Simulation summary

crystal & symmetry & theory & result \\
\hline
NiCr$_2$GeO$_6$ & R3 & r2SCAN+U & unit-cell volume (hexagonal axes, Z = 3) 288.3 Å³; volume per atom 9.610 Å³ \\
NbMnC & P4/nmm & GGA-PBEsol & cell volume V 67.98 Å³; number of formula units Z 2; volume per atom 11.33 Å³ \\
YSI & R-3m & rev-vdW-DF2 & unit cell volume (hexagonal axes, 18 atoms) 560.2 Å³ \\
Ti$_2$Cr & I4/mmm & LDA & volume of the conventional unit cell (6 atoms) 84.16 Å³ \\
HgF (mercury(I) fluoride) & I4/mmm & r2SCAN+D3(BJ) & cell volume (8 atoms) 144.3 Å³; volume per atom 18.04 Å³ \\
Ag$_4$CuNCl$_2$ & Immm & PET-OMat-S (machine-learned potential) & unit cell volume (16 atoms) 326.7 Å³; volume per atom 20.42 Å³ \\
B2NSb & P-4m2 & WC & volume of the conventional unit cell 47.28 Å³; number of formula units Z 1 \\
AgInSe$_2$ (silver indium diselenide) & Ama2 & GGA-PBEsol & cell volume V 877.2 Å³; number of atoms in the cell 32; volume per atom 27.41 Å³ \\